First-principles data

| crystal | symmetry | case | method | result |
|---|---|---|---|---|
| Ca2BiScO6 (calcium bismuth scandium oxide) | P21/c, #14 | temperature: 300, mass of: Ca, mass: 87.6 | Boltzmann equation in r2SCAN, with Ca's mass set to 87.6 | Tr(κ_ph)/3 at T = 300 K from the phonon Boltzmann equation at the r2SCAN level, with one atomic species assigned a different mass 3.67 W m⁻¹ K⁻¹; maximum directional κ_L at 300 K from the r2SCAN phonon Boltzmann transport equation with one element's mass modified 3.99 W m⁻¹ K⁻¹; κ_lat along the lowest-conductivity axis (T = 300 K, BTE, r²SCAN, mass of one atomic species changed) 3.43 W m⁻¹ K⁻¹; r2SCAN-BTE phonon thermal conductivity anisotropy factor (highest/lowest direction) at 300 K after changing the atomic mass of one element 1.16; direction-averaged κ_L at 300 K without isotope scattering (r2SCAN phonon BTE, modified atomic mass for one element) 3.68 W m⁻¹ K⁻¹; mean phonon Γ/ω at 300 K (r2SCAN BTE, atomic mass of one species altered) 2.96 % |
| Th2N2S | P-3m1, #164 | temperature: 300, mass of: Th, mass: 91.2 | Boltzmann equation in r2SCAN+rVV10, with Th's mass set to 91.2 | Tr(κ_ph)/3 at T = 300 K from the phonon Boltzmann equation at the r2SCAN level, with one atomic species assigned a different mass 19.28 W m⁻¹ K⁻¹; maximum directional κ_L at 300 K from the r2SCAN phonon Boltzmann transport equation with one element's mass modified 23.09 W m⁻¹ K⁻¹; κ_lat along the lowest-conductivity axis (T = 300 K, BTE, r²SCAN, mass of one atomic species changed) 11.66 W m⁻¹ K⁻¹; r2SCAN-BTE phonon thermal conductivity anisotropy factor (highest/lowest direction) at 300 K after changing the atomic mass of one element 1.98; direction-averaged κ_L at 300 K without isotope scattering (r2SCAN phonon BTE, modified atomic mass for one element) 19.37 W m⁻¹ K⁻¹; mean phonon Γ/ω at 300 K (r2SCAN BTE, atomic mass of one species altered) 0.99 % |
| benitoite-type BaTiSi3O9 | - | temperature: 300, mass of: Ti, mass: 118.7 | Boltzmann equation in r2SCAN, with Ti's mass set to 118.7 | Tr(κ_ph)/3 at T = 300 K from the phonon Boltzmann equation at the r2SCAN level, with one atomic species assigned a different mass 2.74 W m⁻¹ K⁻¹; maximum directional κ_L at 300 K from the r2SCAN phonon Boltzmann transport equation with one element's mass modified 3.66 W m⁻¹ K⁻¹; κ_lat along the lowest-conductivity axis (T = 300 K, BTE, r²SCAN, mass of one atomic species changed) 2.28 W m⁻¹ K⁻¹; r2SCAN-BTE phonon thermal conductivity anisotropy factor (highest/lowest direction) at 300 K after changing the atomic mass of one element 1.60; direction-averaged κ_L at 300 K without isotope scattering (r2SCAN phonon BTE, modified atomic mass for one element) 2.77 W m⁻¹ K⁻¹; mean phonon Γ/ω at 300 K (r2SCAN BTE, atomic mass of one species altered) 2.00 % |
| Cs2Li2HfO4 (cesium lithium hafnium oxide) | C2/m, #12 | temperature: 300, mass of: Hf, mass: 47.9 | Boltzmann equation in r2SCAN, with Hf's mass set to 47.9 | Tr(κ_ph)/3 at T = 300 K from the phonon Boltzmann equation at the r2SCAN level, with one atomic species assigned a different mass 0.91 W m⁻¹ K⁻¹; maximum directional κ_L at 300 K from the r2SCAN phonon Boltzmann transport equation with one element's mass modified 1.11 W m⁻¹ K⁻¹; κ_lat along the lowest-conductivity axis (T = 300 K, BTE, r²SCAN, mass of one atomic species changed) 0.69 W m⁻¹ K⁻¹; r2SCAN-BTE phonon thermal conductivity anisotropy factor (highest/lowest direction) at 300 K after changing the atomic mass of one element 1.61; direction-averaged κ_L at 300 K without isotope scattering (r2SCAN phonon BTE, modified atomic mass for one element) 0.92 W m⁻¹ K⁻¹; mean phonon Γ/ω at 300 K (r2SCAN BTE, atomic mass of one species altered) 6.80 % |
| CdZn4Se5 (cadmium zinc selenide) | I-4m2, #119 | temperature: 300, mass of: Cd, mass: 300.0 | Boltzmann equation in r2SCAN, with Cd's mass set to 300 | Tr(κ_ph)/3 at T = 300 K from the phonon Boltzmann equation at the r2SCAN level, with one atomic species assigned a different mass 5.47 W m⁻¹ K⁻¹; maximum directional κ_L at 300 K from the r2SCAN phonon Boltzmann transport equation with one element's mass modified 6.59 W m⁻¹ K⁻¹; κ_lat along the lowest-conductivity axis (T = 300 K, BTE, r²SCAN, mass of one atomic species changed) 3.22 W m⁻¹ K⁻¹; r2SCAN-BTE phonon thermal conductivity anisotropy factor (highest/lowest direction) at 300 K after changing the atomic mass of one element 2.05; direction-averaged κ_L at 300 K without isotope scattering (r2SCAN phonon BTE, modified atomic mass for one element) 5.68 W m⁻¹ K⁻¹; mean phonon Γ/ω at 300 K (r2SCAN BTE, atomic mass of one species altered) 1.36 % |
| LiHfON | I41md, #109 | temperature: 300, grain: 20, mass of: Li, mass: 1.0 | Boltzmann equation in r2SCAN, with Li's mass set to 1 | Tr(κ_ph)/3 at T = 300 K from the phonon Boltzmann equation at the r2SCAN level, with one atomic species assigned a different mass 19.99 W m⁻¹ K⁻¹; direction-averaged κ_L at 300 K without isotope scattering (r2SCAN phonon BTE, modified atomic mass for one element) 20.07 W m⁻¹ K⁻¹; mean phonon Γ/ω at 300 K (r2SCAN BTE, atomic mass of one species altered) 2.88 %; coherence fraction κ_C/(κ_P + κ_C) at 300 K from r2SCAN BTE calculations with one element's mass modified 1.55 %; four-phonon contribution to the total scattering rate of heat-carrying phonons at 300 K with one element's mass modified (BTE, r2SCAN) 16.4 %; mean free path above which phonons carry half of the heat at 300 K (Boltzmann transport equation, r²SCAN, altered mass for one element) 901.8 nm |